* tavorite-type iron fluorosulfate (P-1, #2): r2SCAN+U calculated band-gap energy 2.66 eV